At the r²SCAN+rVV10 level, AuSn₄(010) [Ccce] on a FeSi(100) [P2₁3] substrate shows a shortest film–substrate distance of 2.51 angstrom and an interfacial dipole energy of -0.24 eV. At the r²SCAN+rVV10 level, Ti₃SiC₂(0001) [P6₃/mmc] on a Pr₂O₂Te(103) [I4/mmm] substrate shows a shortest film–substrate distance of 2.04 angstrom and an interfacial dipole energy of 2.41 eV. At the r²SCAN+rVV10 level, I4/m Ti5Te4(100) on P2/c MgWO4(110) shows a shortest film–substrate distance of 1.97 angstrom and an interfacial dipole energy of -0.212 eV. At the r²SCAN+rVV10 level, PrCd(100) [Pm3̄m] on an AlInAs₂(001) [P4̄m2] [zincblende (100)] substrate shows a shortest film–substrate distance of 2.80 angstrom and an interfacial dipole energy of -1.01 eV. According to r²SCAN+rVV10, NbAu₂(112̄0) [P6/mmm] on a HfSiO₄(101) [I4₁/amd] substrate has a shortest film–substrate distance of 2.12 angstrom and an interfacial dipole energy of 1.67 eV. According to r²SCAN+rVV10, NbP(101) [I4₁md] on a BeS(110) [F4̄3m] substrate has a shortest film–substrate distance of 2.10 angstrom and an interfacial dipole energy of 0.23 eV. According to r²SCAN+rVV10, I41md TaP(001) on I-43d Y2C3(110) has a shortest film–substrate distance of 2.00 angstrom. According to r²SCAN+rVV10, Sb(0001) [R3̄m] on a SiO₂(101) [P4₁2₁2] substrate has a shortest film–substrate distance of 1.98 angstrom and an interfacial dipole energy of -2.89 eV. At the r²SCAN+rVV10 level, Pnma Ru4Si3(010) on R-3m CdCN2(01-12) shows a shortest film–substrate distance of 1.83 angstrom and an interfacial dipole energy of 0.945 eV. According to r²SCAN+rVV10, LiH(100) [Fm3̄m] on a Si(100) [Fd3̄m] substrate, fit 3 has a shortest film–substrate distance of 1.70 angstrom and an interfacial dipole energy of -2.57 eV. According to r²SCAN+rVV10, MgAu(110) [Pm3̄m] on a KNdTe₂(101̄4) [R3̄m] substrate has a shortest film–substrate distance of 2.91 angstrom and an interfacial dipole energy of 0.580 eV. At the r²SCAN+rVV10 level, ZnGa₂O₄(100) [Fd3̄m] on a PbSe(100) [Fm3̄m] substrate shows a shortest film–substrate distance of 2.25 angstrom. At the r²SCAN+rVV10 level, Im-3m V(110) on P42/nmc ZrO2(100), fit 2 shows a shortest film–substrate distance of 2.03 angstrom and an interfacial dipole energy of 2.68 eV. According to r²SCAN+rVV10, P4/mmm CoPt(001) on P-4m2 AlInP2(001) [zincblende (100)] has a shortest film–substrate distance of 2.21 angstrom and an interfacial dipole energy of 0.46 eV. According to r²SCAN+rVV10, Ag(111) [Fm3̄m] on a Ba₃V₂O₈(0001) [R3̄m] substrate has a shortest film–substrate distance of 3.09 angstrom and an interfacial dipole energy of 1.92 eV. According to r²SCAN+rVV10, Pm-3m YZn(110) on Pm-3m Mg3NF3(100) has a shortest film–substrate distance of 2.36 angstrom and an interfacial dipole energy of 1.18 eV. According to r²SCAN+rVV10, Co₂Al₉(101) [P2₁/c] on a Ge₂As₂Te₅(0001) [P3̄m1] substrate has a shortest film–substrate distance of 2.34 angstrom and an interfacial dipole energy of -0.247 eV. According to r²SCAN+rVV10, YB₆(111) [Pm3̄m] on a ZnGa₂O₄(111) [Fd3̄m] substrate has a shortest film–substrate distance of 1.57 angstrom and an interfacial dipole energy of 2.56 eV. According to r²SCAN+rVV10, SiO₂(001) [P4₁2₁2] on a ZnAl₂S₄(100) [Fd3̄m] substrate has a shortest film–substrate distance of 1.75 angstrom. At the r²SCAN+rVV10 level, Zn₂SnO₄(001) [Imma] [spinel (100)] on a MgF₂(110) [P4₂/mnm] substrate shows a shortest film–substrate distance of 2.04 angstrom. According to r²SCAN+rVV10, Pm-3m VRh3(110) on P-3m1 La2O3(0001) has a shortest film–substrate distance of 1.83 angstrom and an interfacial dipole energy of 1.41 eV. According to r²SCAN+rVV10, NiS(022̄1) [R3m] on a PtAs₂(110) [Pa3̄] substrate has a shortest film–substrate distance of 2.26 angstrom and an interfacial dipole energy of 0.58 eV. At the r²SCAN+rVV10 level, Al(100) [Fm3̄m] on a BN(110) [F4̄3m] substrate shows a shortest film–substrate distance of 1.92 angstrom and an interfacial dipole energy of -1.03 eV. At the r²SCAN+rVV10 level, P63/mmc MnAs(10-10) on P-3m1 Sm2O2S(01-11) shows a shortest film–substrate distance of 2.04 angstrom and an interfacial dipole energy of 1.15 eV. At the r²SCAN+rVV10 level, MoSi₂(101) [I4/mmm] on a LaAsTe(001) [Pnma] substrate shows a shortest film–substrate distance of 2.54 angstrom and an interfacial dipole energy of 1.38 eV. At the r²SCAN+rVV10 level, P-43m Cu3TaSe4(110) on P-4m2 InGaAs2(112) [zincblende (110)] shows a shortest film–substrate distance of 2.30 angstrom. According to r²SCAN+rVV10, SrAg₅(101̄0) [P6/mmm] on a PdSe₂(001) [Pbca] substrate has a shortest film–substrate distance of 2.64 angstrom and an interfacial dipole energy of -1.63 eV. At the r²SCAN+rVV10 level, Sc₅Ge₃(0001) [P6₃/mcm] on an InSe(0001) [R3m] substrate shows a shortest film–substrate distance of 2.57 angstrom and an interfacial dipole energy of -2.83 eV. According to r²SCAN+rVV10, MoB₂(011̄2) [R3̄m] on an AlSb(110) [F4̄3m] substrate has a shortest film–substrate distance of 2.18 angstrom and an interfacial dipole energy of -0.644 eV. According to r²SCAN+rVV10, TaNi₂(001) [I4/mmm] on a PbSe(100) [Fm3̄m] substrate has a shortest film–substrate distance of 2.37 angstrom. According to r²SCAN+rVV10, Cr₂AlC(0001) [P6₃/mmc] on a SrZrN₂(101̄4) [R3̄m] substrate has a shortest film–substrate distance of 1.98 angstrom and an interfacial dipole energy of 2.60 eV. At the r²SCAN+rVV10 level, Ta₂C(0001) [P3̄m1] on a CaNb₂O₆(010) [Pbcn] substrate shows a shortest film–substrate distance of 2.07 angstrom and an interfacial dipole energy of 0.691 eV.